Simulation summary

tetragonal K3OI [P4/mmm]; PET-OMAD-S+D3(BJ) (machine-learned potential); volume of the conventional unit cell (5 atoms) 136.3 Å³
rhombohedral SrCaIrRh3 [R3m]; DFT-PBEsol; volume of the unit cell (hexagonal axes, 18 atoms) 324.7 Å³; volume per atom 18.04 Å³
triclinic Cd2Zn4SeS5 [P1]; PET-MAD-S 1.6 (machine-learned potential); conventional cell volume 262.1 Å³; number of formula units Z 1
tetragonal BaAg2S2 [I41/amd]; DFT-r2SCAN; cell volume V 536.4 Å³; number of formula units Z 4
rhombohedral Cd3HgSeTe3 [R3m]; PET-MAD-S 1.6 (machine-learned potential); unit cell volume (hexagonal axes, 24 atoms) 809.2 Å³
orthorhombic TaSi2 (tantalum disilicide) [Cmcm]; DFT-r2SCAN; volume of the conventional unit cell (Z = 4) 179.1 Å³
tetragonal Lu3O4At [P4/mmm]; DFT-PBEsol; unit cell volume (Z = 1) 135.9 Å³
monoclinic Cs2LiTlF6 [C2/m]; DFT-r2SCAN; conventional cell volume 718.4 Å³; number of atoms in the cell 40
monoclinic NdH2O2Cl [P21/m]; MACE-MPA-0 (machine-learned potential); volume of the unit cell (12 atoms) 154.0 Å³; volume per atom 12.83 Å³
orthorhombic Os4Si3Ge3 [C222]; DFT-PBEsol; volume of the conventional unit cell 585.6 Å³; number of formula units Z 4
monoclinic Sn3PbCl8 [Cm]; DFT-r2SCAN; cell volume V (24 atoms) 721.6 Å³
orthorhombic Zn2AuGaSe4 [Amm2]; MS1; unit cell volume (16 atoms) 387.1 Å³
tetragonal Ag3PO4 (silver orthophosphate) [I-42m]; DFT (LDA); cell volume 214.4 Å³; number of formula units Z 2
L12 Pt3In [Pm-3m]; r²SCAN+D3(BJ); volume of the unit cell (4 atoms) 63.80 Å³
monoclinic C12H8AgN5O3 [C2]; rVV10; unit-cell volume (Z = 2) 626.9 Å³; volume per atom 10.81 Å³
tetragonal KMn2P2 [I4/mmm]; r²SCAN+rVV10; unit cell volume 202.7 Å³; number of formula units Z 2
monoclinic CdZn3Hg2S5Se [Cm]; DFT-PBEsol; volume of the conventional unit cell (Z = 2) 538.9 Å³
orthorhombic Ga2AlBN4 [Pmm2]; MACE-MPA-0+D3(BJ) (machine-learned potential); volume of the conventional unit cell (8 atoms) 93.64 Å³
rhombohedral InAlO3 [R32]; DFT-PBEsol; cell volume (hexagonal axes) 317.7 Å³; number of formula units Z 6
rhombohedral Sc2Zr [R32]; DFT-r2SCAN; unit cell volume (hexagonal axes) 435.6 Å³; number of atoms in the cell 18
tetragonal NbZn2Ga [P4/mmm]; optB86b-vdW; cell volume V (4 atoms) 60.31 Å³
orthorhombic ZnRh2SnO6 [Pca21]; r²SCAN+rVV10; unit cell volume (Z = 8) 848.8 Å³
Ni3Sn-type Mn3Sn; DFT-r2SCAN; unit cell volume (Z = 2) 132.0 Å³
orthorhombic Cs2CdClI3 [Immm]; PET-OMat-S (machine-learned potential); conventional cell volume 641.8 Å³; number of formula units Z 2